DFT results

At the r²SCAN level, TbNaF4 (I4_1/amd) (remark: 4f levels left out) shows an energy above hull (E_hull) of 27 meV per atom and a density of 5.43 g/cc.
At the r2SCAN+rVV10 level, Li2FrCl3 (Pbcn) shows an energy above hull (E_hull) of 0.0 meV per atom, a density of 3.69 g/cc and a DFT+SOC formation energy of -2.178 eV atom⁻¹.
According to r2SCAN+rVV10, C4H8O2S2 (P2_1/c) has an energy above hull (E_hull) of 204 meV per atom, an E_coh of 4.11 eV atom⁻¹ and a density of 1.64 g/cc.
According to r²SCAN, CuInZrSe3 (P21/m) has an energy above hull (E_hull) of 61 meV per atom, an E_coh of 4.22 eV atom⁻¹ and a density of 5.72 g/cc.
According to r2SCAN+rVV10, PuRb2O2Br4 (C2/m) has an energy above hull (E_hull) of 77 meV per atom, an E_coh of 3.93 eV atom⁻¹, a density of 4.73 g/cc and a DFT+SOC formation energy of -2.076 eV atom⁻¹.
At the r2SCAN+rVV10 level, Ag2K3CsAs2 (Pm) shows an energy above hull (E_hull) of 18 meV per atom, an E_coh of 2.47 eV atom⁻¹ and a density of 4.15 g/cc.
At the r2SCAN+rVV10 level, Cs4AtCl3 (Cmmm) shows an energy above hull (E_hull) of 67 meV per atom, a density of 3.83 g/cc and a DFT+SOC formation energy of -2.065 eV atom⁻¹.
At the r2SCAN+U level, Li2CeMoF8 (P-1) shows an energy above hull (E_hull) of 75 meV per atom and a density of 4.37 g/cc.
At the r2SCAN+U level, SrVO3 (P4/mbm) shows an energy above hull (E_hull) of 0.0 meV per atom and a density of 5.39 g/cc.
At the r²SCAN level, PuLaK2O6 (Fm-3m) shows an energy above hull (E_hull) of 0.0 meV per atom, an E_coh of 5.28 eV atom⁻¹, a density of 5.53 g/cc and a DFT+SOC formation energy of -2.757 eV atom⁻¹.
At the r²SCAN level, PuTl3Na2O6 (C2/m) shows an energy above hull (E_hull) of 47 meV per atom, an E_coh of 4.08 eV atom⁻¹, a density of 8.37 g/cc and a DFT+SOC formation energy of -1.705 eV atom⁻¹.
At the r2SCAN+U level, Co7Ba6F26 (Cm) shows an energy above hull (E_hull) of 2 meV per atom and a density of 5.19 g/cc.
At the r²SCAN level, AlMo4Se8 (F-43m) shows an energy above hull (E_hull) of 8 meV per atom, an E_coh of 4.31 eV atom⁻¹ and a density of 6.43 g/cc.
According to r2SCAN+rVV10, Zn3TeSe2 (Cc) has an energy above hull (E_hull) of 14 meV per atom, an E_coh of 2.88 eV atom⁻¹, a density of 5.50 g/cc and a DFT+SOC formation energy of -0.712 eV atom⁻¹.
According to r2SCAN+rVV10, 4H-SnS2 (P63mc) has an energy above hull (E_hull) of 0.0 meV per atom, an E_coh of 3.73 eV atom⁻¹, a density of 4.38 g/cc and a DFT+SOC formation energy of -0.516 eV atom⁻¹. Experimentally, SnS2 (P-3m1) has a cohesive energy of 3.49 eV per atom (heats of formation) and a formation enthalpy of -167 kJ/mol (298 K). Experimentally, SnS2 (α) has a density of 4.5 g/cm³.
According to r2SCAN+U, MnV2O10P2 (P2_1/c) has an energy above hull (E_hull) of 0.0 meV per atom and a density of 3.59 g/cc.
At the r2SCAN+rVV10 level, C16H15ClN2O6 (P-1) shows an energy above hull (E_hull) of 310 meV per atom, an E_coh of 4.94 eV atom⁻¹ and a density of 1.60 g/cc.
According to r²SCAN, Ruddlesden–Popper Ta2CaLi2O7 (Pnma) has an energy above hull (E_hull) of 0.0 meV per atom, an E_coh of 6.47 eV atom⁻¹, a density of 6.42 g/cc and a DFT+SOC formation energy of -3.044 eV atom⁻¹.
At the r²SCAN level, Li2NaSb (Fm-3m) shows an energy above hull (E_hull) of 0.0 meV per atom, an E_coh of 2.39 eV atom⁻¹, a density of 3.34 g/cc and a DFT+SOC formation energy of -0.698 eV atom⁻¹.
According to r²SCAN, AlSrB3O7 (Cmme) has an energy above hull (E_hull) of 0.0 meV per atom, an E_coh of 6.62 eV atom⁻¹ and a density of 4.07 g/cc.
According to r2SCAN+rVV10, C7H3Li2NO4 (C2/c) has an energy above hull (E_hull) of 186 meV per atom, an E_coh of 5.50 eV atom⁻¹ and a density of 1.69 g/cc.
According to r2SCAN+U, TiLaO3 (R-3c) has an energy above hull (E_hull) of 11 meV per atom and a density of 6.23 g/cc.
According to r2SCAN+rVV10, Hf2MnNa2Te6 (C2/m) has an energy above hull (E_hull) of 24 meV per atom, an E_coh of 4.04 eV atom⁻¹, a density of 6.17 g/cc and a DFT+SOC formation energy of -0.935 eV atom⁻¹.
At the r2SCAN+rVV10 level, (SeBr3)(IBr2) (P-1) shows an energy above hull (E_hull) of 29 meV per atom, an E_coh of 1.75 eV atom⁻¹, a density of 4.11 g/cc and a DFT+SOC formation energy of -0.102 eV atom⁻¹.
At the r²SCAN level, Zr2Y2O7 (Fd-3m) shows an energy above hull (E_hull) of 55 meV per atom, an E_coh of 7.37 eV atom⁻¹ and a density of 5.43 g/cc.
According to r2SCAN+rVV10, WPdCs2Se4 (Fddd) has an energy above hull (E_hull) of 14 meV per atom, an E_coh of 4.06 eV atom⁻¹, a density of 5.61 g/cc and a DFT+SOC formation energy of -0.906 eV atom⁻¹.
According to r²SCAN, Na2SH2Se (Pmc2_1) has an energy above hull (E_hull) of 7 meV per atom, an E_coh of 2.80 eV atom⁻¹ and a density of 1.87 g/cc.
According to r2SCAN+U+rVV10, WBr2Cl2 (C2/m) has an energy above hull (E_hull) of 23 meV per atom and a density of 5.12 g/cc.
According to r²SCAN, PuBi2Ba3O9 (P-3m1) has an energy above hull (E_hull) of 56 meV per atom, an E_coh of 5.05 eV atom⁻¹, a density of 7.78 g/cc and a DFT+SOC formation energy of -2.385 eV atom⁻¹.
According to r2SCAN+rVV10, Hg2MgSe3 (Imm2) has an energy above hull (E_hull) of 36 meV per atom, an E_coh of 2.52 eV atom⁻¹, a density of 6.56 g/cc and a DFT+SOC formation energy of -0.632 eV atom⁻¹.
According to r²SCAN, TaK2CsO4 (I-42m) has an energy above hull (E_hull) of 6 meV per atom, an E_coh of 5.16 eV atom⁻¹, a density of 4.39 g/cc and a DFT+SOC formation energy of -2.443 eV atom⁻¹.
According to r²SCAN, AlNaK2O3 (Cmme) has an energy above hull (E_hull) of 0.0 meV per atom, an E_coh of 4.34 eV atom⁻¹ and a density of 2.75 g/cc.